Task: estimate the GGA-PBEsol result for a Vac$_\text{Cu}^{0}$ center in Co$_3$CuAl$_2$ in No. 99 (simulation box of 24 atoms).
Answer: density of states N(E) averaged over approximately E$_F$ ± 0.4 eV 0.928 states/eV per atom, spin polarization near the Fermi level -22.98 %, total magnetic moment per cell 9.22 Bohr magnetons and maximum atom-resolved spin moment 1.389 Bohr magnetons